Computed values

Calculations on SrPd2Tl2 in Pnma with r2SCAN, harmonic yield a ratio of upper to lower edge energy of the lowest-energy phonon gap with the r2SCAN meta-GGA (taken as 1 if gapless) of 1, a r2SCAN zero-point vibrational energy of 16.3 meV atom⁻¹ and a vibrational contribution to the entropy at 298 K using the r²SCAN functional of 248.0 J/(mol K). Calculations on Mg2HgZnSe4 in I-42m with r2SCAN, harmonic yield a ratio of upper to lower edge energy of the lowest-energy phonon gap with the r2SCAN meta-GGA (taken as 1 if gapless) of 1.06, a r2SCAN zero-point vibrational energy of 29.5 meV atom⁻¹ and a vibrational contribution to the entropy at 298 K using the r²SCAN functional of 301.6 J/(mol K). Calculations on HfSi2O6 in C2/c with r2SCAN, harmonic yield a ratio of upper to lower edge energy of the lowest-energy phonon gap with the r2SCAN meta-GGA (taken as 1 if gapless) of 1, a r2SCAN zero-point vibrational energy of 92.6 meV atom⁻¹ and a vibrational contribution to the entropy at 298 K using the r²SCAN functional of 138.6 J/(mol K). With r2SCAN+rVV10, harmonic, we obtain for In25Se24 in P-31m a ratio of upper to lower edge energy of the lowest-energy phonon gap with the r2SCAN meta-GGA (taken as 1 if gapless) of 1.23, a r2SCAN zero-point vibrational energy of 23.1 meV atom⁻¹ and a vibrational contribution to the entropy at 298 K using the r²SCAN functional of 2107 J/(mol K). With r2SCAN, harmonic, we obtain for D8₈ Mn5Si3 a ratio of upper to lower edge energy of the lowest-energy phonon gap with the r2SCAN meta-GGA (taken as 1 if gapless) of 1, a r2SCAN zero-point vibrational energy of 47.0 meV atom⁻¹ and a vibrational contribution to the entropy at 298 K using the r²SCAN functional of 191.2 J/(mol K). In the lab, it shows a standard entropy of 238.6 J/(mol K) (298 K). With r2SCAN, harmonic, we obtain for Fe3SnGe2 in P6/mmm a ratio of upper to lower edge energy of the lowest-energy phonon gap with the r2SCAN meta-GGA (taken as 1 if gapless) of 1, a r2SCAN zero-point vibrational energy of 32.9 meV atom⁻¹ and a vibrational contribution to the entropy at 298 K using the r²SCAN functional of 193.2 J/(mol K). With r2SCAN, harmonic, we obtain for ScSbO4 in I-4m2 a ratio of upper to lower edge energy of the lowest-energy phonon gap with the r2SCAN meta-GGA (taken as 1 if gapless) of 1.03, a r2SCAN zero-point vibrational energy of 73.6 meV atom⁻¹ and a vibrational contribution to the entropy at 298 K using the r²SCAN functional of 101.4 J/(mol K). Calculations on Li4MgMnN4 in Pmmn with r2SCAN, harmonic yield a ratio of upper to lower edge energy of the lowest-energy phonon gap with the r2SCAN meta-GGA (taken as 1 if gapless) of 1.06, a r2SCAN zero-point vibrational energy of 80.4 meV atom⁻¹ and a vibrational contribution to the entropy at 298 K using the r²SCAN functional of 133 J/(mol K). With r2SCAN, harmonic, we obtain for BaPt3Zn2 in P6/mmm a ratio of upper to lower edge energy of the lowest-energy phonon gap with the r2SCAN meta-GGA (taken as 1 if gapless) of 1.24, a r2SCAN zero-point vibrational energy of 22.6 meV atom⁻¹ and a vibrational contribution to the entropy at 298 K using the r²SCAN functional of 247.8 J/(mol K). Calculations on rock-salt BaO in Fm-3m with r2SCAN, harmonic yield a ratio of upper to lower edge energy of the lowest-energy phonon gap with the r2SCAN meta-GGA (taken as 1 if gapless) of 1, a r2SCAN zero-point vibrational energy of 29.5 meV atom⁻¹ and a vibrational contribution to the entropy at 298 K using the r²SCAN functional of 72.6 J/(mol K). When it is measured, the standard entropy is 70.2 J/(mol K) (298 K). Calculations on Hf3ZrO8 in I-42m with r2SCAN, harmonic yield a ratio of upper to lower edge energy of the lowest-energy phonon gap with the r2SCAN meta-GGA (taken as 1 if gapless) of 1, a r2SCAN zero-point vibrational energy of 67.0 meV atom⁻¹ and a vibrational contribution to the entropy at 298 K using the r²SCAN functional of 244 J/(mol K). With r2SCAN, harmonic, we obtain for Y4BS3 in Cmmm a ratio of upper to lower edge energy of the lowest-energy phonon gap with the r2SCAN meta-GGA (taken as 1 if gapless) of 1.07, a r2SCAN zero-point vibrational energy of 41.4 meV atom⁻¹ and a vibrational contribution to the entropy at 298 K using the r²SCAN functional of 217.6 J/(mol K). With r2SCAN, harmonic, we obtain for RbK6Li5Ba5Zn6GeF36 in Cm a ratio of upper to lower edge energy of the lowest-energy phonon gap with the r2SCAN meta-GGA (taken as 1 if gapless) of 1.03, a r2SCAN zero-point vibrational energy of 40.1 meV atom⁻¹ and a vibrational contribution to the entropy at 298 K using the r²SCAN functional of 1758 J/(mol K). With r2SCAN+rVV10, harmonic, we obtain for Os4Te3Se5 in R3 (element: Te) a ratio of upper to lower edge energy of the lowest-energy phonon gap with the r2SCAN meta-GGA (taken as 1 if gapless) of 1, a r2SCAN zero-point vibrational energy of 34.0 meV atom⁻¹, a vibrational contribution to the entropy at 298 K using the r²SCAN functional of 362 J/(mol K), a centroid of the Te-projected phonon DOS calculated with r2SCAN of 180 cm-1, a tellurium mean force constant ⟨F⟩ calculated with r2SCAN of 265 N/m and an RMS displacement of Te along one axis at 0 K (r2SCAN) of 0.0289 Å. Calculations on BaO3 in Aea2 with r2SCAN, harmonic yield a ratio of upper to lower edge energy of the lowest-energy phonon gap with the r2SCAN meta-GGA (taken as 1 if gapless) of 1.2, a r2SCAN zero-point vibrational energy of 56.8 meV atom⁻¹ and a vibrational contribution to the entropy at 298 K using the r²SCAN functional of 110.0 J/(mol K). Calculations on Ti2Cu in I4/mmm with r2SCAN, harmonic yield a ratio of upper to lower edge energy of the lowest-energy phonon gap with the r2SCAN meta-GGA (taken as 1 if gapless) of 1, a r2SCAN zero-point vibrational energy of 35.4 meV atom⁻¹ and a vibrational contribution to the entropy at 298 K using the r²SCAN functional of 90.9 J/(mol K). Calculations on Cu2Cd3P10 in R3m with r2SCAN, harmonic yield a ratio of upper to lower edge energy of the lowest-energy phonon gap with the r2SCAN meta-GGA (taken as 1 if gapless) of 1.1, a r2SCAN zero-point vibrational energy of 46.6 meV atom⁻¹ and a vibrational contribution to the entropy at 298 K using the r²SCAN functional of 408 J/(mol K). With r2SCAN, harmonic, we obtain for Pt8Ga7Sn8Sb in F-43m a ratio of upper to lower edge energy of the lowest-energy phonon gap with the r2SCAN meta-GGA (taken as 1 if gapless) of 1, a r2SCAN zero-point vibrational energy of 22.7 meV atom⁻¹ and a vibrational contribution to the entropy at 298 K using the r²SCAN functional of 977 J/(mol K). Calculations on Ti3Ga2N in P4132 with r2SCAN, harmonic yield a ratio of upper to lower edge energy of the lowest-energy phonon gap with the r2SCAN meta-GGA (taken as 1 if gapless) of 1.4, a r2SCAN zero-point vibrational energy of 49.1 meV atom⁻¹ and a vibrational contribution to the entropy at 298 K using the r²SCAN functional of 140.4 J/(mol K). Calculations on Bi3InS6 in P21/m with r2SCAN+rVV10, harmonic yield a ratio of upper to lower edge energy of the lowest-energy phonon gap with the r2SCAN meta-GGA (taken as 1 if gapless) of 1, a r2SCAN zero-point vibrational energy of 30.3 meV atom⁻¹ and a vibrational contribution to the entropy at 298 K using the r²SCAN functional of 368 J/(mol K). With r2SCAN, harmonic, we obtain for CuNb3O8 in P-1 a ratio of upper to lower edge energy of the lowest-energy phonon gap with the r2SCAN meta-GGA (taken as 1 if gapless) of 1, a r2SCAN zero-point vibrational energy of 68.0 meV atom⁻¹ and a vibrational contribution to the entropy at 298 K using the r²SCAN functional of 242 J/(mol K). With r2SCAN, harmonic, we obtain for LiAlH4 in P21/c a ratio of upper to lower edge energy of the lowest-energy phonon gap with the r2SCAN meta-GGA (taken as 1 if gapless) of 1.03, a r2SCAN zero-point vibrational energy of 154.0 meV atom⁻¹ and a vibrational contribution to the entropy at 298 K using the r²SCAN functional of 52.8 J/(mol K). With r2SCAN, harmonic, we obtain for AgPd3S4 in P42/m a ratio of upper to lower edge energy of the lowest-energy phonon gap with the r2SCAN meta-GGA (taken as 1 if gapless) of 1.19, a r2SCAN zero-point vibrational energy of 40.2 meV atom⁻¹ and a vibrational contribution to the entropy at 298 K using the r²SCAN functional of 236.0 J/(mol K). Calculations on SrLa2Al3O9 in P-3m1 with r2SCAN, harmonic yield a ratio of upper to lower edge energy of the lowest-energy phonon gap with the r2SCAN meta-GGA (taken as 1 if gapless) of 1, a r2SCAN zero-point vibrational energy of 66.3 meV atom⁻¹ and a vibrational contribution to the entropy at 298 K using the r²SCAN functional of 280 J/(mol K).